With DFT (r2SCAN), we obtain for YMn6As4 [P-6m2] a calculated band gap of 0.0 eV.

Calculations on monoclinic ZrNa2Se3 [C2/m, No. 12] (calculated at 300 K) with DFT (r2SCAN) yield a lattice thermal conductivity (a) of 1.8 W/(m K), a lattice thermal conductivity (b) of 1.5 W/(m K) and a lattice thermal conductivity (c) of 1.1 W/(m K).

Calculations on LaSi2N3Cl2 [R32] with r2SCAN+U, at the ground state's structure yield an estimated depth of Ce³⁺'s 5d level below the conduction band of 0.05 eV.

With DFT (r2SCAN), we obtain for rhombohedral Zn9Ag2Sr [R-3m, No. 166] a states at the Fermi level per eV per atom of its element (Sr 4d) of 0.48, a states at the Fermi level per eV per atom of its element (Ag 4d) of 0.039 and a states at the Fermi level per eV per atom of its element (Zn 3d) of 0.005.